DFT results

We ran r²SCAN on Li₄PtAs₂ (lithium platinum arsenide) (Pnnm) and found that its magnetic moment is 0.00 μB/formula unit. When Mn₁₆TiSi₁₅O₄₈ (P1) is calculated with r2SCAN+U, the magnetic moment is 0.00 μB/formula unit.